We ran r²SCAN on RuLa2PN (P4/nmm) and found that its cell volume per atom is 19.9 Å^3/atom.